First-principles data

At the r2SCAN with HSE06 band edges level, Li replacing Ca (LiCa) in K2NiF4-type dicalcium germanate shows a zero phonon line (electron capture at charge 0) of 4.03 eV, a relaxation energy (electron capture at charge 0) of 1.43 eV, a mean phonon energy (electron capture at charge 0) of 59 meV, a classical barrier to nonradiative capture (electron capture at charge 0) of 1.19 eV, an emission peak if radiative (electron capture at charge 0) of 2.60 eV and an emission width at 300 K (electron capture at charge 0) of 0.76 eV.
According to r2SCAN meta-GGA, the (31-2) AgLa5Te4 surface [C2/m, No. 12] has a surface energy of 0.51 J/m2.
According to HSE06 hybrid DFT, Sc4BiTe4 [C2/m] has a computed band gap of 0.00 eV.
At the r2SCAN+U+rVV10 level, C10H24CoN2O16S2 [P-1, No. 2] shows a mean Bader basin volume (N) of 14.0 Å³, a mean Bader basin volume (H) of 2.8 Å³, a mean Bader basin volume (Co) of 9.2 Å³, a mean Bader basin volume (C) of 9.8 Å³, a mean Bader basin volume (O) of 16.8 Å³ and a mean Bader basin volume (S) of 5.0 Å³.
According to r2SCAN+rVV10, In2CaP2 [R-3m, No. 166] has a mean phonon frequency (Ca) of 168 cm-1, a mean phonon frequency (In) of 116 cm-1 and a mean phonon frequency (P) of 258 cm-1.
At the r2SCAN meta-GGA level, SnGaCa [P3m1, No. 156] shows a quadrupole coupling size (Ga) of 15.7 MHz, a highest NQR line (Ga) of 7.86 MHz, a field gradient Vzz (Sn) of 0.82 ×10²¹ V/m² and a field gradient's asymmetry (Sn) of 0.00.
At the r2SCAN meta-GGA level, NiAs-type aluminum monophosphide (at a temperature of 600 K) (remark: metallic, and in good metals electrons carry most of the heat; by r2SCAN, their part is 21 W/(m K) at 300 K; the lattice part leaves out scattering by electrons, so may be too high) shows a lattice thermal conductivity within one 100 nm grain (a) of 3.1 W/(m K), a lattice thermal conductivity within one 100 nm grain (b) of 3.1 W/(m K) and a lattice thermal conductivity within one 100 nm grain (c) of 4.3 W/(m K).
At the r2SCAN meta-GGA level, the neutral Y vacancy (VY) (14-fold site) in AlY3N [Cmcm, No. 63] (30-atom supercell) shows a density of states within about 0.4 eV of the Fermi level of 0.653 states/eV per atom.
According to r2SCAN meta-GGA, BiSm2O2 [I4/mmm, No. 139] has an interband ε2 (0.5 eV) of 7.4, an interband ε2 (0.75 eV) of 1.7, an interband ε2 (1 eV) of 0.65, an interband ε2 (1.25 eV) of 0.30, an interband ε2 (1.5 eV) of 0.20 and an interband ε2 (2 eV) of 0.13.
At the r2SCAN meta-GGA level, magnesium pyrovanadate [P-1, No. 2] shows an electron density of states mass of 10 m_e, an effective density of conduction states at 300 K of 8.5e+20 per cm³, a distance to the next conduction band of 0.01 eV, a hole mass of 8.0 m_e, a hole density of states mass of 7.6 m_e and an effective density of valence states at 300 K of 5.3e+20 per cm³.
According to r2SCAN+rVV10 shifted to the HSE06 gap, C16H14F2N2O2 [P-1, No. 2] has a refractive index at long wavelengths of 1.75, an electronic permittivity of 3.05, a refractive index at 589 nm of 1.79, a birefringence at long wavelengths of 0.217, a birefringence at 589 nm of 0.246 and a Abbe number of 23.
At the GGA-PBEsol level, Al2AgZn [P4/mmm, No. 123] shows a lowest optical phonon at the zone centre (negative if imaginary) of 47.08 cm⁻¹.
According to r2SCAN meta-GGA, BiCuF5 [C2/c] has an electron density of states mass of 10 m_e, an effective density of conduction states at 300 K of 8.1e+20 per cm³, a distance to the next conduction band of its spin of 0.00 eV, a hole mass of 6.9 m_e, a hole density of states mass of 9.9 m_e and an effective density of valence states at 300 K of 7.8e+20 per cm³.
According to r2SCAN meta-GGA, Au2AgLa [Fm-3m, No. 225] has an absorption of a small sphere in water (400 to 700 nm) of 30 μm²/μm³ and an absorption of a small sphere in water (700 to 1350 nm) of 4.7 μm²/μm³.
At the r2SCAN+U level, CrP2O7 [P2_1, No. 4] shows an effective density of valence states at 300 K of 6.1e+20 per cm³, a distance to the next valence band of its spin of 0.00 eV and a distance to the valence top of the other spin of 0.41 eV.
At the r2SCAN meta-GGA level, ScSi2 [Cmcm] (on the lattice of ScGe2) (remark: without LO-TO splitting) shows a highest zone-center phonon frequency of 410 cm-1.